ZnCoCa2C (P4/mmm, #123) by DFT-r2SCAN => interband contribution to ε_2 at 0.5 eV 32, interband contribution to ε_2 at 0.75 eV 25, interband contribution to ε_2 at 1 eV 23, interband contribution to ε_2 at 1.25 eV 20, interband contribution to ε_2 at 1.5 eV 12, interband contribution to ε_2 at 2 eV 16
GaCdON (Pca21, #29), T/K = 300 by DFT-r2SCAN => κ_lat (a axis) 13 W/(m K), b-direction phonon thermal conductivity k_ph 12 W/(m K), lattice thermal conductivity along the c axis 17 W/(m K)
TiMnZnS4 (Imma, #74) by DFT-r2SCAN => calculated band gap E_g 0.0 eV
Cu5Gd3Tl2S8 (Cm, #8) by DFT-r2SCAN => number of electrons in occupied 6s states per Tl atom 1.9, normalized first moment of the occupied Tl 6s projected density of states about the VBM -4.96 eV, number of electrons in occupied 6p states per Tl atom 0.9, number of electrons in occupied 5d states per Gd atom 2.0, number of electrons in occupied 4f states per Gd atom 7.1, normalized first moment of the occupied Gd 4f projected density of states about the VBM -4.95 eV
Au2NaRbSe2 (Amm2, #38) by r2SCAN+rVV10 => Bader volume averaged over Rb sites 26.5 Å³, Bader volume averaged over Na sites 11.4 Å³, Bader volume averaged over Au sites 31.4 Å³, Bader volume averaged over Se sites 35.4 Å³
V5Si2As (I4/mcm, #140) by DFT-r2SCAN => mean atomic volume 13 Å³ per atom
F-43m BP(100) on Fm-3m BaO(100) by r2SCAN+rVV10 => shortest distance across the interface 1.32 Å
VNiRhZn (P4mm) by DFT-r2SCAN => intraband plasma frequency 2.77 eV, rms electron group velocity at E_F 2.28 ×10⁵ m/s, figure of merit ρ_0λ 17.0 ×10⁻¹⁶ Ω m², lowest free-carrier plasma energy 2.54 eV, plasma frequency along the direction where it is highest 2.87 eV, resistivity–mean free path product along the best axis 14.9 ×10⁻¹⁶ Ω m²
In2S (diindium sulfide) (Cmcm, #63), -4.5% isotropic strain within the (001) plane by DFT-HSE06 => lowest zone-centre optic mode frequency (negative when imaginary) -62.41 1/cm
riotintoite (Al(SO4)(OH)·3H2O) by r2SCAN+rVV10 => electric field gradient V_zz at Al 0.74 ×10²¹ V/m², η_Q(Al) 0.61, Al NQCC (absolute value) 2.61 MHz, highest pure quadrupole resonance frequency of aluminum 0.738 MHz, electric field gradient V_zz at S 2.12 ×10²¹ V/m², η_Q(S) 0.85
FeCoF4 (P21/c, #14) by r2SCAN+U => u_rms(F) along a at 298 K 0.110 Å, square root of the b-axis mean-square displacement of F at 298 K 0.118 Å, rms vibrational amplitude of fluorine in the c direction at 298 K 0.110 Å
Sn3Pd2Ti3 (P-62m, #189) by DFT-r2SCAN => Ti 3d partial density of states at the Fermi level per eV per Ti atom 0.97, Pd 4d partial density of states at the Fermi level per eV per Pd atom 0.23, Sn 5s partial density of states at the Fermi level per eV per Sn atom 0.016, Sn 5p partial density of states at the Fermi level per eV per Sn atom 0.13
SrCu3Ga (Imma) by DFT-r2SCAN => resistivity–mean free path product along the worst axis 24.3 ×10⁻¹⁶ Ω m²
amorphous aluminum titanium magnesium oxide (Ti/(Al+Ti+Mg) = 0.19, Mg/(Al+Ti+Mg) = 0.09) by r2SCAN+rVV10 (remark: a learned potential made the glass) => k_min(300 K) in the Cahill-Pohl model 1.4 W/(m K), Cahill minimum lattice thermal conductivity κ_min at high temperature 1.8 W/(m K), longitudinal sound speed c_L 7.55 km/s, shear-wave velocity V_S 4.07 km/s
MnLi2Cl6 (P21/c, #14) by r2SCAN+U shifted to the HSE06 gap => static refractive index n(0) 2.05, electronic contribution to the dielectric constant 4.22, n at 589 nm 2.38, long-wavelength birefringence 0.042, birefringence value (Δn) at λ = 589 nm 0.087, photon energy hν at the 1 per micron onset of direct absorption 2.21 eV
Zr2BaLiF11 (I4/m, #87) by DFT-r2SCAN => d_NN(Li–F) 1.95 Å, d_NN(Zr–F) 2.01 Å, d_NN(Ba–F) 2.83 Å